DFT results

Q: What does DFT (r2SCAN) give for FeCoCsO4 (I-4)?
A: The M_tot is 0.00 μB per formula unit.

Q: What does DFT (r2SCAN) give for ZrAs (Fm-3m)?
A: The M_tot is 0.00 μB per formula unit.

Q: What does DFT (r2SCAN) give for pseudowollastonite-type SrGeO3 (C2/c)?
A: The M_tot is 0.00 μB per formula unit.

Q: What does DFT (r2SCAN) give for Tl2Cu2Zr3 (I4/mmm)?
A: The M_tot is 0.00 μB per formula unit.

Q: What does hybrid DFT (HSE06) give for B1 LiCl?
A: The M_tot is 0.00 μB per formula unit.

Q: What does SOGGA give for Ga2CoMgSr (P4/mmm) (remark: doubtful)?
A: The M_tot is 0.15 μB per formula unit.

Q: What does r2SCAN+U+rVV10 give for MoCa6O8 (Fm-3m)?
A: The M_tot is 0.00 μB per formula unit.

Q: What does r2SCAN+D3(BJ) give for ErHBr2 (P6_3/mmc) (remark: another spin order may be lower)?
A: The M_tot is 3.00 μB per formula unit.

Q: What does DFT (r2SCAN) give for TaGaO2 (Pmm2)?
A: The M_tot is 0.00 μB per formula unit.

Q: What does r2SCAN+rVV10 give for Ba2PtH4 (Pnma)?
A: The M_tot is 0.00 μB per formula unit.

Task: estimate the r2SCAN+U+rVV10 result for TiSCl (P1).
Answer: M_tot 0.00 μB per formula unit

Q: What does DFT (r2SCAN) give for Ca6Pd2Ag (P-31m)?
A: The M_tot is 0.00 μB per formula unit.